Calculated properties

crystal & symmetry & case & functional & remark & result & measured \\
\hline
Mn$_2$RuAl & F$\bar{4}$3m & - & r2SCAN meta-GGA & - & manganese 3d density of states at the Fermi energy per eV per manganese atom 0.28; ruthenium 4d density of states at the Fermi energy per eV per ruthenium atom 0.39; aluminum 3p density of states at the Fermi energy per eV per aluminum atom 0.21 & - \\
La$_5$Zn$_2$Si & I4/mcm & - & r2SCAN meta-GGA & - & lanthanum 5d occupation number per atom 2.4; DOS-weighted average of E − E$_F$ over occupied La 5d states -1.34 eV; lanthanum 4f occupation number per atom 0.1; DOS-weighted average of E − E$_F$ over occupied La 4f states -0.84 eV; zinc 3d occupation number per atom 9.9; DOS-weighted average of E − E$_F$ over occupied Zn 3d states -7.10 eV & - \\
Sc$_4$AsTe$_3$ & Cmmm & - & r²SCAN+rVV10 & - & intermediate-to-maximum principal plasma frequency ratio 0.91; flat-surface absorptance averaged over the solar spectrum 60 %; −Re(ε)/Im(ε) at a wavelength of 800 nm 0.00; R at 800 nm 34 %; polarised reflectance contrast ΔR at 800 nm 6 points & - \\
monoclinic Mg$_2$Pt$_3$O$_8$ & C2/m & Dy-for-Pt substitution, Wyck. 4h, x/a = 0, y/b = 0.25, z/c = 0.5 & r²SCAN with HSE06 band edges & further charges may be stable & unpaired electron count excluding 4f shells at charge 0 1; unpaired electron count excluding 4f shells at charge -1 0.00 & - \\
K$_3$Ag$_3$Sb$_2$ & R$\bar{3}$m & - & SevenNet-0+D3(BJ) (machine-learned potential) & - & compression modulus 23 GPa & - \\
LaScGe & I4/mmm & - & r2SCAN meta-GGA & - & lanthanum 5d density of states at the Fermi energy per eV per lanthanum atom 0.47; lanthanum 4f density of states at the Fermi energy per eV per lanthanum atom 0.042; scandium 3d density of states at the Fermi energy per eV per scandium atom 0.79; germanium 4s density of states at the Fermi energy per eV per germanium atom 0.005; germanium 4p density of states at the Fermi energy per eV per germanium atom 0.082 & - \\
GaSn & Cmcm & - & r2SCAN meta-GGA & - & CIE L* 94; CIE a* -1; CIELAB yellow-blue coordinate b* -1; chroma in the CIE L*a*b* colour space 1 & - \\
zinc-blende GaAs & F-43m & Bi on Ga's site & r²SCAN with HSE06 band edges & further charges may be stable & no-phonon line energy for hole trapping by the defect in charge state 0 0.74 eV; d$_{FC}$ (hole capture, initial charge state 0) 0.19 eV; average phonon energy ⟨ħω⟩ for hole trapping at a defect of charge 0 23 meV; lower bound on the HR factor for hole capture at charge 0 8.4; classical hole capture barrier (q = 0) 0.39 eV; PL peak position for radiative hole capture by the 0 charge state 0.55 eV & - \\
Mg$_2$Al$_2$S$_5$ & P$\bar{3}$m1 & - & r2SCAN meta-GGA & - & ρ$_{calc}$ 2.39 g/cc; signed distance to the hull of all other phases (positive above) 22 meV atom⁻¹; cohesive energy 4.26 eV atom⁻¹ & - \\
ordered Mg$_{0.25}$Zn$_{0.75}$S & P$\bar{4}$3m & substitutional Ni on the Mg site (NiMg) & r²SCAN with HSE06 band edges & - & photoluminescence linewidth at 300 K for recombination of a valence-band hole with the defect in charge state -1 0.30 eV & - \\
HgTa2O6 & P42/mnm & - & MACE-MPA-0 (machine-learned potential) & - & lowest zone-center optical phonon frequency (negative if imaginary) 46.94 cm⁻¹ & - \\
Fm-3m Co2MnSi(110) on P-43m Cu3TaSe4(110) & - & - & r²SCAN+rVV10 & this method failed a lab check: work of separation & W$_{sep}$ 1.38 J m-2 & - \\
simmonsite Na$_2$LiAlF$_6$ & - & - & r2SCAN meta-GGA & - & E$_f$ -3.44 eV atom⁻¹ & - \\
Ir2NiCuAl4 & Cmmm & - & DFT (PBEsol) & - & lowest zone-center optical phonon frequency (negative if imaginary) 83.58 cm⁻¹; λ$_{ep}$ 0.252; 300 K electron mean free path 19.45 nm & - \\
GaAlTeO$_6$ & P4$_2$nm & - & r2SCAN meta-GGA & - & Pugh's ductility index (B/G) 1.71; longitudinal elastic wave velocity (v$_l$) 8.16 km s⁻¹; transverse acoustic velocity 4.68 km s⁻¹; mean sound speed 5.20 km s⁻¹; Debye temperature 718 K; theoretical minimum κ$_L$ 2.1 W/m·K & - \\
Ti$_3$CrRu$_4$ & P4/mmm & - & r2SCAN meta-GGA & - & E$_f$ -0.58 eV atom⁻¹ & - \\
Fe23O25 & P-1 & - & r²SCAN+U & - & ρ$_{calc}$ 5.63 g/cc & Fe0.92O (alloy, wustite, NaCl type, Fm-3m): density = 5.624 g/cm³ \\
BiGa$_2$Se$_4$ & P4/nnc & temperature: 600 K & r²SCAN+rVV10 & - & median v$_g$ (heat carriers, highest-κ direction) 1.5 km s⁻¹; median lifetime of phonons carrying heat along the best-conducting direction 12 ps & - \\
La$_3$Ru & Pnma & - & r2SCAN meta-GGA & - & principal EFG component V$_{zz}$ at the Ru site 13.8 ×10²¹ V/m²; ruthenium electric field gradient (EFG) asymmetry parameter 0.38; Ru quadrupolar coupling magnitude 154 MHz; position of the highest-frequency peak in the ruthenium NQR spectrum 44.9 MHz & - \\
Pm-3m RbHgF3(100) on I4/mmm Ba2SnO4(001) & - & - & r²SCAN+rVV10 with HSE06 band edges & - & barrier height for holes going from RbHgF$_3$ to Ba$_2$SnO$_4$ -0.30 eV; barrier height for electrons going from Ba$_2$SnO$_4$ to RbHgF$_3$ -2.50 eV & - \\
Ti$_4$Mo$_3$Zn & Pmmm & - & r2SCAN meta-GGA & - & E$_f$ -0.11 eV atom⁻¹ & - \\
ordered Cd$_{0.5}$Zn$_{0.5}$GeO$_3$ & R3 & temperature: 300, bands: hse06, carriers: electrons, doping: 19 & phonons at Γ and the response to a field (r²SCAN) & - & zero-frequency dielectric constant ε(0) given to AMSET 20.5; effective energy of the polar optical phonons 66 meV & - \\
Hf$_3$GeO$_8$ & I$\bar{4}$2m & vacancy on the O sublattice (VO), lattice site 8i, frac. coords [0.21, 0.21, 0.41] & DD-RSH-CAM & - & (+2/0) level relative to the valence band maximum 3.85 eV; (+2/0) level's depth below the conduction band minimum 3.66 eV & - \\
CsRb$_2$YI$_6$ & R3 & - & r²SCAN+rVV10 & - & mean Bader charge on cesium atoms 0.82 e; mean Bader charge on rubidium atoms 0.84 e; mean Bader charge on yttrium atoms 2.00 e; mean Bader charge on iodine atoms -0.75 e & - \\
YIr2Si & I41/amd & 193Ir Mössbauer spectrum & r2SCAN meta-GGA & - & ⟨δ⟩ relative to Ir metal 1.01 mm/s & - \\
ZrTa$_2$NbN$_4$ & P$\bar{6}$m2 & neutral H interstitial (H$_\text{i}$), relative to the pure elements, supercell of 32 atoms & PET-OMAD-S (machine-learned potential) & - & energy of formation 0.71 eV & - \\
BaCu4SbP2 & P4/mmm & - & r2SCAN meta-GGA & - & bare Drude plasma energy 4.10 eV; minimum unscreened plasma energy over polarizations 2.81 eV; lowest bulk plasmon energy 13.21 eV; −Re(ε)/Im(ε) at a wavelength of 633 nm 0.03; solar absorptance α$_s$ (opaque) 51 %; daylight transmission at 10 nm thickness 50 % & - \\
AgCd2GaO4 & Fmm2 & - & DFT-LDA & - & near-Fermi-level density of states (DOS, window half-width ≈ 0.4 eV) 0.258 states/eV per atom & - \\
WMoTe2Se2 & P3m1 & - & r²SCAN+rVV10 & - & tellurium 5p occupation number per atom 4.1; normalized first moment of the occupied Te 5p projected density of states about the VBM -3.25 eV; selenium 4p occupation number per atom 4.2; normalized first moment of the occupied Se 4p projected density of states about the VBM -3.91 eV & - \\
a-Hf$_{0.8}$Mg$_{0.2}$O$_{1.8}$/single-layer MoS$_2$ & - & - & r²SCAN with hybrid band edges & a learned potential made the glass; this method failed its lab check & ΔE$_c$ (Hf$_{0.8}$Mg$_{0.2}$O$_{1.8}$ minus MoS$_2$) 2.757 eV; ΔE$_v$ (barrier for holes from MoS$_2$ into Hf$_{0.8}$Mg$_{0.2}$O$_{1.8}$) 1.343 eV & - \\
ZnInAlTeSe3 & P1 & - & r²SCAN+rVV10 & - & tellurium 5s occupation number per atom 1.7; normalized first moment of the occupied Te 5s projected density of states about the VBM -10.68 eV; tellurium 5p occupation number per atom 4.5; normalized first moment of the occupied Te 5p projected density of states about the VBM -2.09 eV; selenium 4p occupation number per atom 4.7; normalized first moment of the occupied Se 4p projected density of states about the VBM -2.63 eV & - \\
RbSr$_2$RuO$_5$ & Immm & - & r2SCAN meta-GGA & - & volume per atom 15.4 Å^3/atom & - \\